Computed values

Al2AuTi5 (I4/mmm) by r²SCAN => distance to the convex hull 65 meV atom⁻¹, cohesive energy per atom 4.61 eV per atom, density of states at the Fermi level 0.69 per eV per atom, bare linear specific-heat coefficient γ_b 12.96 mJ/(mol K²), density 6.14 g/cc, ΔH_f (incl. SOC) -0.368 eV per atom
Au2CaSrAs2 (P-3m1) by r²SCAN => distance to the convex hull 0.0 meV atom⁻¹, cohesive energy per atom 3.77 eV per atom, density of states at the Fermi level 0.03 per eV per atom, bare linear specific-heat coefficient γ_b 0.48 mJ/(mol K²), density 7.90 g/cc, ΔH_f (incl. SOC) -1.035 eV per atom
Cu5Ge2 (R3m) by r²SCAN => distance to the convex hull 88 meV atom⁻¹, cohesive energy per atom 3.80 eV per atom, density of states at the Fermi level 0.30 per eV per atom, bare linear specific-heat coefficient γ_b 4.90 mJ/(mol K²), density 8.23 g/cc
Fe4Rh2Ir3 (C2/m) by r²SCAN => distance to the convex hull 76 meV atom⁻¹, cohesive energy per atom 5.78 eV per atom, density of states at the Fermi level 0.61 per eV per atom, bare linear specific-heat coefficient γ_b 12.96 mJ/(mol K²), density 13.95 g/cc, ΔH_f (incl. SOC) -0.122 eV per atom